DFT results

* Fe7Al2 (P-3m1): EAM (force field) lowest q = 0 optical phonon frequency ν_opt (minus sign if imaginary) 125.3 1/cm
* L12 Pt3In (Pm-3m, cubic), +0.8% biaxial strain parallel to (111): PET-OMAD-S (machine-learned potential) lowest q = 0 optical phonon frequency ν_opt (minus sign if imaginary) 103.9 1/cm
* HgZn3Se4 (P-43m, cubic): r²SCAN lowest q = 0 optical phonon frequency ν_opt (minus sign if imaginary) 37.90 1/cm, extraordinary minus ordinary refractive index 0.000
* Mo2Si (I4/mcm), +1.8% shear strain between [100] and [001]: HSE06 lowest q = 0 optical phonon frequency ν_opt (minus sign if imaginary) 131.1 1/cm
* Sc2In2S (R-3m, rhombohedral), -0.5% uniaxial deformation along [11-20]: r²SCAN lowest q = 0 optical phonon frequency ν_opt (minus sign if imaginary) 51.08 1/cm
* CoPdB2 (Amm2): MACE-MPA-0 (machine-learned potential) lowest q = 0 optical phonon frequency ν_opt (minus sign if imaginary) 139.3 1/cm
* D022 niobium trialuminide: PBEsol lowest q = 0 optical phonon frequency ν_opt (minus sign if imaginary) 173.8 1/cm
* In2Al2NP3 (Amm2, orthorhombic), in the unit cell of In2Al2NAs3: PBEsol lowest q = 0 optical phonon frequency ν_opt (minus sign if imaginary) 55.36 1/cm
* AlRu2MoN4 (P3m1): MACE-MPA-0 (machine-learned potential) lowest q = 0 optical phonon frequency ν_opt (minus sign if imaginary) -83.87 1/cm
* SnGeN2 (I-42d, tetragonal): r²SCAN lowest q = 0 optical phonon frequency ν_opt (minus sign if imaginary) -265.0 1/cm
* In4P3Sb (R3m, rhombohedral), in the unit cell of In4As3Sb: PET-MAD-S 1.6 (machine-learned potential) lowest q = 0 optical phonon frequency ν_opt (minus sign if imaginary) 38.54 1/cm
* CdSn2I6 (C2/m, monoclinic), +1% uniaxial deformation along [100]: rVV10 lowest q = 0 optical phonon frequency ν_opt (minus sign if imaginary) 19.08 1/cm
* YCu2Al3 (P6/mmm, hexagonal): HSE06 lowest q = 0 optical phonon frequency ν_opt (minus sign if imaginary) 124.8 1/cm
* Y3GaAlN5 (I4mm, tetragonal): PET-OMat-S (machine-learned potential) lowest q = 0 optical phonon frequency ν_opt (minus sign if imaginary) -278.8 1/cm
* CoAuCu4Sn6 (C2/m, monoclinic): PBEsol lowest q = 0 optical phonon frequency ν_opt (minus sign if imaginary) 55.72 1/cm
* ZrPt6Al (P4/mmm, tetragonal): EAM (force field) lowest q = 0 optical phonon frequency ν_opt (minus sign if imaginary) 55.21 1/cm
* InBPSb (R3m, rhombohedral): MACE-MPA-0+D3(BJ) (machine-learned potential) lowest q = 0 optical phonon frequency ν_opt (minus sign if imaginary) 63.81 1/cm
* BaIn2SnO6 (R3): SevenNet-l3i5 (machine-learned potential) lowest q = 0 optical phonon frequency ν_opt (minus sign if imaginary) 85.90 1/cm
* SrZn3Al (I4mm, tetragonal): HSE06 lowest q = 0 optical phonon frequency ν_opt (minus sign if imaginary) 71.01 1/cm
* CdMg3S3Se (R3m, rhombohedral): r²SCAN lowest q = 0 optical phonon frequency ν_opt (minus sign if imaginary) 40.01 1/cm, average electronic part of the relative permittivity 4.261, polarization-averaged long-wavelength refractive index 2.064, extraordinary minus ordinary refractive index -0.011
* VRuIr2O8 (Immm, orthorhombic): PBEsol (remark: doubtful) lowest q = 0 optical phonon frequency ν_opt (minus sign if imaginary) 106.5 1/cm
* V5Mo2 (I4/mmm, tetragonal): r²SCAN lowest q = 0 optical phonon frequency ν_opt (minus sign if imaginary) 22.41 1/cm
* SiO2 (C2221), +1.5% uniaxial strain along [001]: r²SCAN lowest q = 0 optical phonon frequency ν_opt (minus sign if imaginary) 43.56 1/cm, average electronic part of the relative permittivity 2.135, polarization-averaged long-wavelength refractive index 1.461; vs measured: unstrained SiO2 (quartz, P3121): refractive index 1.544 (at 589 nm, birefringent); unstrained SiO2 (α-quartz, P3121): electronic permittivity 2.4
* MgHfIrZn (F-43m, cubic): optPBE-vdW lowest q = 0 optical phonon frequency ν_opt (minus sign if imaginary) 99.08 1/cm
* HfMoN2 (P-6): PBEsol lowest q = 0 optical phonon frequency ν_opt (minus sign if imaginary) 133.2 1/cm, phonon-limited basal-plane resistivity at 300 K 43.23 μΩ·cm, c-axis electron-phonon resistivity at 300 K 41.31 μΩ·cm, e-ph coupling constant 0.228, electron mean free path (EMFP) at 300 K 9.683 nm
* MgZn2Se3 (P3m1, trigonal): BEEF-vdW lowest q = 0 optical phonon frequency ν_opt (minus sign if imaginary) 49.62 1/cm
* CuSO4 (copper(II) sulfate) (I-4, tetragonal), in the unit cell of AgSO4: MACE-MPA-0 (machine-learned potential) (remark: doubtful: it relaxed to a cell whose proportions differ from the given one's by over 8%) lowest q = 0 optical phonon frequency ν_opt (minus sign if imaginary) 114.3 1/cm
* anatase-type zirconium dioxide, +2.4% biaxial strain parallel to (110): r²SCAN lowest q = 0 optical phonon frequency ν_opt (minus sign if imaginary) 112.9 1/cm, average κ_L at 300 K 13.43 W m-1 K-1, in-plane (⊥ c) lattice thermal conductivity at 300 K 15.95 W m-1 K-1, directionally averaged lattice thermal conductivity at 300 K without isotope scattering 13.56 W m-1 K-1; vs measured: unstrained ZrO2 (phase not stated): thermal conductivity 2 W/(m K) (typical value), thermal conductivity 1.97 W/(m K)
* ε-indium monoselenide, +0.8% uniaxial deformation along [0001]: LDA lowest q = 0 optical phonon frequency ν_opt (minus sign if imaginary) 16.61 1/cm
* Ti4C3Bi (R-3m, rhombohedral): PET-OMAD-S (machine-learned potential) lowest q = 0 optical phonon frequency ν_opt (minus sign if imaginary) 60.72 1/cm
* TaNb4Mo (Cmmm, orthorhombic), +1% uniaxial deformation along [100]: PET-OMAD-S (machine-learned potential) lowest q = 0 optical phonon frequency ν_opt (minus sign if imaginary) 107.8 1/cm
* W3CuAl2 (P2/m): PET-OMat-S (machine-learned potential) lowest q = 0 optical phonon frequency ν_opt (minus sign if imaginary) -27.16 1/cm